| Compound | Symmetry | System | Theory | Net magnetic moment [μB/atom] |
|---|---|---|---|---|
| Ti4Ta3C4N3 | R-3m | - | r²SCAN | 0.0 |
| Li3YIn4 | I-4m2 | - | r²SCAN+rVV10 | 0.0 |
| monoclinic Ca2CuSe3 | P21/c, no. 14 | - | r²SCAN | 0.0 |
| WTe2 | Pmn21 | - | r²SCAN+rVV10 | 0.0 |
| RuNiPtTi | F-43m | - | GGA-PBEsol | 0.2 |
| Ca3Au2In3 | P-62m | - | r²SCAN | 0.0 |
| rhombohedral SrBiFeNbO6 | R3, no. 146 | -0.75% (0001) biaxial strain | r²SCAN | 0.4 |
| KScTe2 | R-3m | - | r²SCAN | 0.0 |
| trigonal MgMn3Se2Te2 | P3m1, no. 156 | - | HSE06 | 1.9 |
| rhombohedral HfV2Fe9 | R-3m, no. 166 | - | r²SCAN | 1.3 |
| orthorhombic RbCoNp2S4 | Cmcm, no. 63 | - | r²SCAN | 0.8 |
| orthorhombic Sc6Cu2Sn | Immm, no. 71 | - | r²SCAN | 0.0 |